Formula, Space group, Theory, Unit cell volume (16 atoms) [Å³]
Cu2ZnGeSe4 (CZGSe), I-4, PBEsol, 342.2